Simulation summary

When As1 B4 P3 (space group Amm2) is calculated with SevenNet-l3i5 (machine-learned potential), the unit cell volume (Z = 2) is 197.2 Å³.
When Na1 Se4 U1 (space group R-3m) is calculated with HSE (remark: doubtful: this method may have relaxed the cell to another structure than the given one), the cell volume V (hexagonal axes) is 472.8 Å³ and the number of atoms in the cell is 18.
We ran GGA-PBEsol on Al2 In1 N3 (space group P3m1) and found that its unit-cell volume is 72.39 Å³, its number of atoms in the cell is 6 and its volume per atom is 12.07 Å³.
When In4 N2 S3 (space group C2/m) is calculated with r2SCAN+rVV10, the unit-cell volume (18 atoms) is 343.8 Å³.
When Zr3Ga (space group P63/mmc) is calculated with HSE, the cell volume is 165.6 Å³ and the number of formula units Z is 2.
We ran PET-MAD-S 1.6 (machine-learned potential) on Br1 Cu4 I3 (space group P-43m) and found that its unit cell volume is 208.4 Å³ and its number of formula units Z is 1.
When Ga5 Hf2 Ni6 (space group Pm-3) is calculated with r²SCAN, the volume of the conventional unit cell is 518.7 Å³, the number of formula units Z is 3 and the volume per atom is 13.30 Å³.
When C2 Pb1 Sn1 Ti4 (space group P2/m) is calculated with r²SCAN, the cell volume (Z = 1) is 123.3 Å³.
When Cr3 Ta5 (space group P4/mmm) is calculated with HISS, the unit-cell volume (8 atoms) is 124.0 Å³.
We ran MACE-MPA-0 (machine-learned potential) on C3 Cr1 Nb1 V1 (space group C2) and found that its volume of the unit cell is 116.0 Å³ and its number of atoms in the cell is 12.
We ran GFN1-xTB (tight binding) on Al2 Ga1 P3 (space group P3m1) and found that its unit cell volume is 130.6 Å³ and its number of atoms in the cell is 6.
When Ba1 Cl1 Sb1 (space group Pnma) is calculated with GGA-PBE, the unit cell volume (Z = 4) is 392.0 Å³.
We ran GGA-PBEsol on Cu1 O2 Zn1 (space group P3m1) and found that its volume of the conventional unit cell is 46.11 Å³ and its number of atoms in the cell is 4.
We ran MACE-MPA-0 (machine-learned potential) on Pd1 Si1 W1 (space group Pnma) (remark: doubtful: it relaxed to a cell whose proportions differ from the given one's by over 8%) and found that its cell volume V is 166.7 Å³, its number of atoms in the cell is 12 and its volume per atom is 13.89 Å³.
When Mg1 Pt1 Rh1 Sc1 (space group P-42m) is calculated with HSE, the conventional cell volume (Z = 4) is 255.7 Å³.
We ran r²SCAN on In1 Sb2 Zn2 (space group P-3m1) and found that its volume of the conventional unit cell is 125.1 Å³ and its number of atoms in the cell is 5.
When Xe (space group P6<sub>3</sub>/mmc) is calculated with r2SCAN+D3(BJ), the unit cell volume is 122.4 Å³ and the number of atoms in the cell is 2.
We ran GGA-PBEsol on Ba1 Pt1 Sb1 (space group P-6m2) and found that its cell volume is 86.33 Å³, its number of atoms in the cell is 3 and its volume per atom is 28.78 Å³.
We ran r2SCAN+D3(BJ) on Cd1 P1 Se3 (space group R-3) and found that its unit cell volume (hexagonal axes, 30 atoms) is 742.3 Å³.
We ran SevenNet-0 (machine-learned potential) on Al6N5P (space group P3m1) and found that its volume of the conventional unit cell is 141.9 Å³ and its number of formula units Z is 1.
We ran r²SCAN on Ge4Si (space group Imm2) and found that its conventional cell volume (20 atoms) is 444.1 Å³.
When Cu1 K1 Mn3 S4 (space group Cmme) is calculated with r²SCAN, the unit cell volume (Z = 4) is 914.8 Å³.
When Fe1 O6 Os1 Sr1 (space group P-31m) is calculated with GGA-PBEsol (remark: not the ground state), the unit cell volume (18 atoms) is 237.0 Å³ and the volume per atom is 13.16 Å³.
We ran r2SCAN+SOC on InGa2Al3Sb6 (space group P3m1) and found that its unit cell volume (Z = 1) is 361.9 Å³ and its volume per atom is 30.16 Å³.
We ran vdW-DF2 on TlGeSbI6 (space group P312) and found that its volume of the unit cell (Z = 1) is 410.8 Å³.
We ran vdW-DF on Ca1 O6 Pt3 (space group Cmmm) and found that its unit cell volume is 254.5 Å³ and its number of formula units Z is 2.
When Nb1 O6 Sr1 V1 (space group Cm) is calculated with r²SCAN, the conventional cell volume (18 atoms) is 248.8 Å³ and the volume per atom is 13.82 Å³.
When InAlSn3N4 (space group P3m1) is calculated with r2SCAN+rVV10, the volume of the unit cell is 148.6 Å³ and the number of formula units Z is 1.
We ran BEEF-vdW on Sn4SSe2Te (space group P4/mmm) and found that its unit cell volume (8 atoms) is 235.8 Å³.
When Pt1 S3 Sn1 Te1 (space group Pm) is calculated with vdW-DF2, the unit cell volume (6 atoms) is 155.6 Å³.
When Ag2 Mg3 Pt1 (space group P-3m1) is calculated with r²SCAN, the volume of the conventional unit cell (Z = 2) is 204.6 Å³.
When Pd1 Pt1 S2 (space group P4<sub>2</sub>/m) is calculated with r²SCAN, the cell volume is 276.3 Å³ and the number of atoms in the cell is 16.